According to DFT-r2SCAN, InY3O6 (R-3) has an electron Fröhlich coupling constant of 1.67, a conduction-band polaron binding energy of 124 meV, an electron effective mass including polaronic renormalisation of 0.64 m_e and an average LO phonon energy of 73 meV.

According to r2SCAN+rVV10 and r2SCAN, Rb2SnAs2 (Ibam) has an electron Fröhlich coupling constant of 0.973, a conduction-band polaron binding energy of 15 meV, an electron effective mass including polaronic renormalisation of 0.22 m_e, a hole Fröhlich coupling constant of 2.48, a hole-polaron binding energy Eb of 40 meV and a polaron-renormalised hole mass of 1.9 m_e.

At the DFT-r2SCAN level, Sn4Ca3SrO12 (Pm) shows an electron Fröhlich coupling constant of 1.83, a conduction-band polaron binding energy of 118 meV, an electron effective mass including polaronic renormalisation of 0.57 m_e, a hole Fröhlich coupling constant of 5.32, a hole-polaron binding energy Eb of 361 meV and an average LO phonon energy of 63 meV.

According to DFT-r2SCAN, WInLaO6 (P-31c) has an electron Fröhlich coupling constant of 2.96, a conduction-band polaron binding energy of 188 meV, an electron effective mass including polaronic renormalisation of 1.6 m_e, a hole Fröhlich coupling constant of 5.48, a hole-polaron binding energy Eb of 371 meV and an average LO phonon energy of 62 meV.